Simulation summary

At the HSEsol level, RbLiAl2Se4 (P31) shows a unit-cell volume of 622.6 Å³ and a number of formula units Z of 3.
According to DFT (r2SCAN), Zr₃(CN₂)N₃ (R3m) has a unit-cell volume (hexagonal axes) of 338.6 Å³ and a number of atoms in the cell of 27.
According to r²SCAN+rVV10, La₄As₃ (I-43d) has a unit-cell volume of 773.6 Å³ and a number of formula units Z of 4.
According to PET-OMAD-S (machine-learned potential), CdBr₃ (C2) has a unit-cell volume (16 atoms) of 578.9 Å³.
At the DFT-PBEsol level, GeO₂ (Cc) shows a unit-cell volume (24 atoms) of 389.6 Å³.
At the DFT-PBEsol level, Ta₃NiSi₄ (Pm) shows a unit-cell volume (Z = 1) of 115.1 Å³.
According to DFT-PBE, ScPb₂NbO₆ (Pmm2) has a unit-cell volume of 144.3 Å³, a number of atoms in the cell of 10 and a volume per atom of 14.43 Å³.
At the DFT (r2SCAN) level, Hf₄C₂S (R-3m) shows a unit-cell volume (hexagonal axes, Z = 3) of 327.2 Å³ and a volume per atom of 15.58 Å³.
According to r²SCAN+rVV10, RbAgBrCl₂ (P4/mmm) has a unit-cell volume of 136.1 Å³ and a number of formula units Z of 1.
At the OFR2 level, HgSbP (R3m) (remark: doubtful: it relaxed to a cell whose proportions differ from the given one's by over 8%) shows a unit-cell volume (hexagonal axes, Z = 3) of 251.6 Å³.
At the DFT (r2SCAN) level, MgRhOsO₆ (P4₂nm) shows a unit-cell volume (18 atoms) of 190.4 Å³ and a volume per atom of 10.58 Å³.
At the DFT-PBEsol level, Sb₂GaP₃ (Imm2) shows a unit-cell volume (12 atoms) of 254.8 Å³ and a volume per atom of 21.23 Å³.
At the r²SCAN+rVV10 level, ZnGaAsTe (Pmn2₁) shows a unit-cell volume (8 atoms) of 201.3 Å³.
According to DFT (r2SCAN), NaReO₄ (I4₁/a) has a unit-cell volume (Z = 4) of 330.7 Å³.
At the MACE-MPA-0 (machine-learned potential) level, Zn₆ZrO₈ (Fm-3m) shows a unit-cell volume (60 atoms) of 675.5 Å³.
At the DFT (r2SCAN) level, Pd₂Ni₃In₂ (C2/m) shows a unit-cell volume (14 atoms) of 201.2 Å³ and a volume per atom of 14.37 Å³.
At the DFT (r2SCAN) level, Ga₆S₂OSe₆ (Imm2) shows a unit-cell volume of 715.4 Å³ and a number of formula units Z of 2.
At the r²SCAN+rVV10 level, C₁₆H₁₂CoN₈ (P-1) shows a unit-cell volume of 387.0 Å³, a number of atoms in the cell of 37 and a volume per atom of 10.46 Å³.
According to DFT (r2SCAN), CdHg₃Zn₂Te₆ (P3m1) has a unit-cell volume of 396.9 Å³ and a number of formula units Z of 1.
According to DFT (r2SCAN), SrSnHf₂O₆ (R3) has a unit-cell volume (hexagonal axes, 30 atoms) of 471.3 Å³.
According to DFT-PBE, Gd2O3 (Ia-3) has a unit-cell volume (80 atoms) of 1278 Å³ and a volume per atom of 15.98 Å³.
At the DFT (LDA) level, Ge₄SSeTe₂ (Pm) shows a unit-cell volume of 189.8 Å³, a number of formula units Z of 1 and a volume per atom of 23.72 Å³.
According to hybrid DFT (HSE06), Cu₂AlSi (Fm-3m) has a unit-cell volume of 216.3 Å³ and a number of atoms in the cell of 16.
According to DFT (LDA), 1T-HfS₂ (P-3m1) has a unit-cell volume (3 atoms) of 60.85 Å³ and a volume per atom of 20.28 Å³.